When CaPd<sub>4</sub>Y<sub>3</sub> (P4/mmm, no. 123) is calculated with DFT-r2SCAN, the resistivity times mean free path along worst axis is 11.4 ×10⁻¹⁶ Ω m².